First-principles data

crystal  symmetry  system  method  result
CaAs3  P-1, no. 2  (100) surface plane, outermost layer As, subsurface Ca  r2SCAN meta-GGA  Δz of surface As (positive away from the slab center) -0.17 angstrom
AlVMoO7  Pnma  (410) surface, ending in O over O and 2 O  r2SCAN meta-GGA  Δz of surface O (positive away from the slab center) 0.77 angstrom
PtMn2Ba3O9  R-3m, no. 166  (01-12) surface plane, outermost layer a half-occupied layer of O, subsurface Ba  r²SCAN+U  Δz of surface O (positive away from the slab center) -0.28 angstrom
Sr2Ca(PO4)2  R-3m  (10-11) surface, ending in half a plane of Ca over Sr  r2SCAN meta-GGA  Δz of surface Ca (positive away from the slab center) -0.69 angstrom
K2CdSbS4H  P-1, no. 2  (011) surface plane, outermost layer SH, subsurface K  r²SCAN+rVV10  Δz of surface S (positive away from the slab center) -0.20 angstrom; Δz of surface H (positive away from the slab center) -1.07 angstrom
CaSe2O5  Pbca, no. 61  (001) surface plane, outermost layer O, subsurface O  r2SCAN meta-GGA  Δz of surface O (positive away from the slab center) -0.55 angstrom
BaLa2ZnS5  I4/mcm  (102) surface, ending in La over S  r2SCAN meta-GGA  Δz of surface La (positive away from the slab center) -0.34 angstrom
Mg5CaSe6  C2/m, no. 12  (10-1) surface plane, outermost layer Se, subsurface CaMg5Se4  r2SCAN meta-GGA  Δz of surface Se (positive away from the slab center) 0.08 angstrom
Sb2Se3  R-3c, no. 167  (0001) surface plane, outermost layer Sb, subsurface 3 Se  r²SCAN+rVV10  Δz of surface Sb (positive away from the slab center) -0.48 angstrom
V5Te4  C2/m, no. 12  (20-1) surface plane, outermost layer Te, subsurface V  r2SCAN meta-GGA  Δz of surface Te (positive away from the slab center) 0.06 angstrom
Ga2NiZr  I4mm, no. 107  (100) surface plane, outermost layer ZrNi, subsurface 2 Zr  r2SCAN meta-GGA  Δz of surface Zr (positive away from the slab center) -0.29 angstrom; Δz of surface Ni (positive away from the slab center) -0.17 angstrom
stannite SnHgCu2Se4  I-42m, no. 121  (101) surface plane, outermost layer a half-occupied layer of Hg, subsurface Se  r2SCAN meta-GGA  Δz of surface Hg (positive away from the slab center) -1.09 angstrom
Sr2Zr7O16  R-3  (01-12) surface, ending in O over O, O, Zr and Sr  r2SCAN meta-GGA  Δz of surface O (positive away from the slab center) -0.04 angstrom
Bi2BaF8  C2/m, no. 12  (100) surface plane, outermost layer 2 F, subsurface F  r2SCAN meta-GGA  Δz of surface F (positive away from the slab center) -0.13 angstrom
Ni2YbB2C  I4/mmm, no. 139  (112) surface plane, outermost layer B, subsurface YbNi2C  r2SCAN meta-GGA  Δz of surface B (positive away from the slab center) -0.20 angstrom
Ga3Y5  C2/m, no. 12  (021) surface plane, outermost layer Y, subsurface Y and Ga  r2SCAN meta-GGA  Δz of surface Y (positive away from the slab center) -0.29 angstrom